Simulation summary

NdNi4Ag (F-43m) by OFR2 (remark: another spin order may be lower) → magnetic moment 1.82 μB per formula unit
Mn5NiSnGe (Amm2) by PBEsol (remark: another spin order may be lower) → magnetic moment 8.73 μB per formula unit
Fe2SrO6 (P-31m, trigonal) by optB86b-vdW+SOC (remark: not the ground state) → magnetic moment 5.99 μB per formula unit
Na5H5O4 (C2, monoclinic) by r2SCAN → magnetic moment 0.00 μB per formula unit
ScBa2O3F (I4mm, tetragonal) by r2SCAN → magnetic moment 0.00 μB per formula unit
CoCuCaF7 (C2/c, monoclinic) by HSE06 → magnetic moment 0.00 μB per formula unit
CuNi2Co2 (R3m, rhombohedral) by r2SCAN (remark: the magnetic order is undecided) → magnetic moment 5.04 μB per formula unit
Pu2C3-type Lu2C3 (I-43d) by r2SCAN → magnetic moment 0.00 μB per formula unit
Ag24CrSb7O32 (P1) by r2SCAN (remark: the magnetic order is undecided) → magnetic moment 1.00 μB per formula unit
Cu2SiS3 (Cmc21) by r2SCAN → magnetic moment 0.00 μB per formula unit
In4Fe (Im-3m, cubic) by optB88-vdW (remark: another spin order may be lower) → magnetic moment 1.91 μB per formula unit
Sn4In (Cmmm, orthorhombic) by r2SCAN → magnetic moment 0.00 μB per formula unit
AgCsF6 (R-3m, rhombohedral) by r2SCAN+rVV10 → magnetic moment 0.00 μB per formula unit
Be2SeS (P-4m2) by r2SCAN+rVV10 → magnetic moment 0.00 μB per formula unit
Al9Sb5Te6 (Pmm2) by r2SCAN+rVV10 → magnetic moment 0.00 μB per formula unit
FeZnYO4 (R3m, rhombohedral) by PBEsol (remark: another spin order may be lower) → magnetic moment 3.94 μB per formula unit
AlGa2AgPr (I-4m2, tetragonal) by r2SCAN (remark: another spin order may be lower) → magnetic moment 2.28 μB per formula unit
bismuth oxide (R-3c, rhombohedral) by HSE06 → magnetic moment 0.00 μB per formula unit
CrTiO3 (Cc) by r2SCAN+U → magnetic moment 2.0 μB per formula unit
CrBa2CsTe4 (C2221, orthorhombic) by r2SCAN → magnetic moment 0.00 μB per formula unit
Al5Fe7Y (Imm2, orthorhombic) by r2SCAN → magnetic moment 15.16 μB per formula unit
alpha-PtZr by r2SCAN → magnetic moment 0.00 μB per formula unit
BeMn2P2 (Ibam, orthorhombic) by r2SCAN → magnetic moment 0.00 μB per formula unit
Ba2LuBO2N2 (C2/m) by r2SCAN → magnetic moment 0.00 μB per formula unit